DFT results

At the r²SCAN level, trigonal YRh₃In₂ (space group P3̄m1) (remark: metallic, and in good metals electrons carry most of the heat) shows a ratio of bulk modulus to shear modulus of 2.46, a compressional wave velocity of 4.82 km s⁻¹, a transverse acoustic velocity of 2.47 km s⁻¹, a mean acoustic wave velocity of 2.77 km s⁻¹, a Debye temperature θ_D of 318 K and a lower limit of lattice thermal conductivity of 0.81 W m-1 K-1. According to HISS, rhombohedral Mo₄S₇Te (space group R3m) (remark: doubtful: the run may have ended in a false, metastable or unconverged electronic or spin state) has a calculated band gap of 0.00 eV. At the r²SCAN level, orthorhombic calcium orthogermanate (Ca₂GeO₄) (space group Fddd) shows an elastic stiffness C44 of 21.3 GPa, an elastic stiffness C55 of 47.5 GPa and an elastic stiffness C66 of 41.6 GPa. According to GGA-PBEsol, tetragonal Ti₃Cu₂Al (space group P4/mmm) (remark: without LO-TO splitting) has a maximum zone-center phonon frequency (no LO-TO splitting) of 323 cm-1. According to r2SCAN+rVV10, amorphous In57Ga24Sn19 oxide (remark: a learned potential made the glass) has a c_v (harmonic, 500 K) of 0.448 J/g·K and a c_v (harmonic, 600 K) of 0.462 J/g·K. According to r²SCAN, monoclinic Ca₂PdGa₂ (space group C2/m) has a 400–700 nm absorption cross section per volume of a sphere in water in the small-particle limit of 28 μm²/μm³ and a 700–1350 nm absorption cross section per volume of a sphere in water in the small-particle limit of 5.8 μm²/μm³. At the r²SCAN level, Y4Mg3 (space group I4/mmm) shows a real relative permittivity (n² − k²) at 633 nm of -1.5 and a dielectric loss factor ε″ at 633 nm wavelength of 17. According to r²SCAN, tetragonal TiMn₃Pt₁₂ (space group P4/mmm) has a site-projected magnetic moment of Ti of -0.05 Bohr magnetons. According to r2SCAN+D4, tetragonal La₄Ag₂O (space group I4/mmm) has a volume of 27.3 Å3/atom. At the r²SCAN level, orthorhombic Rb₂Te₂O₇ (space group Pbam) shows an effective mass of electrons of 0.54 m0. At the GGA-PBEsol level, tetragonal Ti₂Ru₈Zn₃InGa₂ (space group I4/mmm) shows a reflectance R at λ = 589 nm of 48.50 %, an index of refraction at 589 nm of 3.637, a 589 nm extinction coefficient of 2.597, an index of refraction at 193 nm of 1.458 and a 193 nm extinction coefficient of 2.013. According to r²SCAN, trigonal ScAlTeO₆ (space group P3̄1c) has a d_NN(Al–O) of 1.90 Å, a d_NN(Te–O) of 1.92 Å and a d_NN(Sc–O) of 2.15 Å. At the r²SCAN level, tetragonal Zr₄RhSi (space group I422) shows a G of 37 GPa and a modulus of elasticity of 101 GPa. According to HSE06, substitutional Li on the Sr site (Li_Sr) in trigonal SrMg₂As₂ (space group P3̄m1) has a (0/−) thermodynamic transition level above the valence band edge of 0.05 eV and a (0/−) thermodynamic transition level below the conduction band edge of 1.90 eV. According to HSE06 + spin-orbit coupling, n-type conduction in cubic Ca₆HfO₈ (space group Fm3̄m) has a Seebeck coefficient at 300 K and a carrier concentration of 1e+18 cm⁻³ of -544 μV K⁻¹, a Seebeck coefficient at 300 K and a carrier concentration of 1e+19 cm⁻³ of -348 μV K⁻¹, a Seebeck coefficient at 300 K and a carrier concentration of 1e+20 cm⁻³ of -168 μV K⁻¹ and a Seebeck coefficient at 300 K and a carrier concentration of 1e+21 cm⁻³ of -48 μV K⁻¹. At the r²SCAN level, Y2ScCrS6 (space group P21/c) shows a mean atoms-in-molecules (AIM) charge on Y of 2.05 e, a mean atoms-in-molecules (AIM) charge on Sc of 1.86 e, a mean atoms-in-molecules (AIM) charge on Cr of 1.44 e and a mean atoms-in-molecules (AIM) charge on S of -1.23 e. At the PBEsol+DMFT level, 1T-niobium diselenide (+1.2% uniaxial strain along [1-100]) shows a largest paramagnetic-state d-shell local moment at long times of 0.186 Bohr magnetons, a maximum short-time (τ = 0) d-shell moment of 1.708 Bohr magnetons and a m*/m_band of 1.126. At the r²SCAN level, hexagonal Co₃InSn₅ (space group P6/mmm) shows an interband part of Im ε(ω) at a photon energy of 3 eV of 18 and an interband part of Im ε(ω) at a photon energy of 5 eV of 6.4. At the r2SCAN+rVV10 level, the (100) face of orthorhombic Al₂VO₅ (space group Cmcm) shows a specific surface energy of 1.43 J m⁻². According to r2SCAN+U, Sr2TaVO6 (space group I4/m) has a Ta 5d orbital occupancy per atom of 2.4, an occupied Ta 5d band centre relative to the VBM of -5.42 eV, a V 3d orbital occupancy per atom of 3.1, an occupied V 3d band centre relative to the VBM of -2.41 eV, an O 2p orbital occupancy per atom of 5.1 and an occupied O 2p band centre relative to the VBM of -3.96 eV. At the r2SCAN+rVV10 level, C12H14Cl2 (space group P21/c) shows a formation energy relative to the convex hull of 140 meV/atom, a cohesion energy of 4.65 eV per atom and a density ρ of 1.49 g/cm3. According to r²SCAN, orthorhombic Sc₄GeSiC (space group Cmcm) has an interband part of Im ε(ω) at a photon energy of 0.5 eV of 21, an interband part of Im ε(ω) at a photon energy of 0.75 eV of 25, an interband part of Im ε(ω) at a photon energy of 1 eV of 18, an interband part of Im ε(ω) at a photon energy of 1.25 eV of 16, an interband part of Im ε(ω) at a photon energy of 1.5 eV of 17 and an interband part of Im ε(ω) at a photon energy of 2 eV of 19. At the r²SCAN level, tetragonal LaZn₂In₂ (space group I4/mmm) (remark: metallic, and in good metals electrons carry most of the heat) shows a ratio of bulk modulus to shear modulus of 1.56, a compressional wave velocity of 4.20 km s⁻¹, a transverse acoustic velocity of 2.47 km s⁻¹, a mean acoustic wave velocity of 2.74 km s⁻¹, a Debye temperature θ_D of 289 K and a lower limit of lattice thermal conductivity of 0.64 W m-1 K-1. According to HSE06 + spin-orbit coupling, monoclinic HgCdTe₂ (space group Cm) has a σ/τ at zero doping and T = 300 K of 0.00014 ×10¹⁸ per Ω m s, a σ/τ at zero doping and T = 600 K of 0.033 ×10¹⁸ per Ω m s and a σ/τ at zero doping and T = 900 K of 0.25 ×10¹⁸ per Ω m s. According to r²SCAN, AgZn2F6 (space group C2/m) has an electric field gradient V_zz at Ag of 25.1 ×10²¹ V/m², an Ag-site field-gradient asymmetry parameter of 0.03, an electric field gradient V_zz at Zn of -2.46 ×10²¹ V/m², a Zn-site field-gradient asymmetry parameter of 0.41, a magnitude of e²qQ/h at the Zn site of 7.24 MHz and a highest ν_NQR(Zn) of 2.11 MHz. According to r2SCAN+U, monoclinic BaW₂O₆ (space group C2/m) has a Λ_50 (r2SCAN+U phonon BTE, 300 K) of 12.9 nm, a Γ_4ph/Γ_total of heat-carrying phonons at 300 K (r2SCAN+U, BTE) of 7.7 % and a ratio of polycrystalline (50 nm grains) to single-crystal lattice thermal conductivity at 300 K in r2SCAN+U of 72.7 %. At the B3LYP level, hcp cobalt (space group P6₃/mmc) shows a cell parameter a of 2.515 Å and a c lattice constant of 4.046 Å. As measured, it has a = 2.507, c = 4.069 Å (α, hP2, 298 K). At the r²SCAN level, monoclinic Cu₅Si₂S₇ (space group Cc) shows an elastic stiffness C46 of -1.1 GPa. At the MACE-MPA-0 (machine-learned potential) level, Nb2Mo2CN3 (space group P3m1) (+2.4% uniaxial strain along [0001]) shows a volume of 10.8 Å3/atom. According to r2SCAN+rVV10, triclinic RbPuSiSe₄ (space group P1̄) has a net magnetic moment μ of 0.71 Bohr magnetons per atom. At the HSE06 level, substitutional Li on the Mg site (Li_Mg) in monoclinic Mg₂HgTe₃ (space group Cc) (site 4a at 0.0 0.25 0.5) shows a (+/−) thermodynamic transition level above the valence band edge of 0.24 eV and a (+/−) thermodynamic transition level below the conduction band edge of 1.84 eV. According to r²SCAN, hexagonal erbium disilicide (remark: elastically unstable) has an elastic stiffness C11 of 109 GPa, an elastic stiffness C12 of 137 GPa, an elastic stiffness C13 of 57.2 GPa, an elastic stiffness C33 of 142 GPa and an elastic stiffness C44 of 53.3 GPa.